tetragonal ZnPd2Mg4 in P4/mmm / r²SCAN / closest Mg–Pd contact distance: 2.71 Å / closest Mg–Zn contact distance: 2.77 Å
rhombohedral Bi2CaO4 in R-3m / r2SCAN+rVV10 / ΔE(VB1–VB2): 0.00 eV
orthorhombic cesium metazirconate in Cmcm / r²SCAN / Zr quadrupolar coupling constant CQ (absolute value): 26.4 MHz / highest NQR transition frequency for Zr: 6.98 MHz
rhombohedral Cd4NaP3 in R-3m, Na diffusion via vacancies, ion charge: 1, path: the easiest / r2SCAN on a learned potential's paths / E_mig: 0.71 eV
Ruddlesden-Popper dibarium stannate in I4/mmm, K_{Ba} / HSE06 (remark: further charges may be stable) / (1+/0) thermodynamic transition level above the valence band edge: 0.48 eV / (1+/0) thermodynamic transition level below the conduction band edge: 3.89 eV / (0/1-) thermodynamic transition level above the valence band edge: 0.59 eV / (0/1-) thermodynamic transition level below the conduction band edge: 3.78 eV
Eu2Te4O11 in C2/c / r²SCAN / net magnetization: 0.7 μ_B/atom
triclinic K2GeSe3 in P-1, H_{i} / HSE06 / (1+/1-) thermodynamic transition level above the valence band edge: 1.61 eV / (1+/1-) thermodynamic transition level below the conduction band edge: 1.06 eV
monoclinic Li6PS5I, neutral V_{I}, under iodine-rich conditions / r²SCAN / unrelaxed defect formation energy: 3.53 eV